compound; space group; system; theory; computed band gap [eV]; expt.
Sr2Mg16Ag; R3m; -; DFT-r2SCAN; 0.00; -
YAlO3; Pmc21; -; DFT-HSE06; 6.08; -
Na3VSSe3; R3m; -; HSE12s; 2.78; -
CaNiSb2 (100); P4/nmm; thickness t = 4.3 Å; mBEEF; 0.00; -
Fe2Pt3; Fdd2; -; MS-PBEl; 0.00; -
CaIn6Sn2; P-3m1; -; DFT-HSE06; 0.00; -
RaO; P63/mmc; -; DFT-r2SCAN; 2.60; -
stannite-type Cu2ZnSiS4; -; -; DFT-HSE06; 2.58; Cu2ZnSiS4 (α, orthorhombic): band gap 3.04 eV
Ag4In3; I4/mmm; at p = 5 GPa; DFT-r2SCAN; 0.00; -
ordered In0.4Al0.6N (100); C2; thickness t = 3.6 Å; HISS; 1.04; -
NbNiSi3; Cmmm; -; DFT-HSE06; 0.00; -
W3V; Cmcm; on the lattice of Nb3V; DFT-PBEsol; 0.00; -
RbKNaSb; P-3m1; -; DSH+SOC; 1.14; -
In6NP4As; P3m1; -; sX-LDA; 0.00; -
Na4PdU3N8; C2/m; -; DFT-HSE06; 2.04; -
In4Al4As5PSb2; P1; -; DFT-HSE06; 0.84; -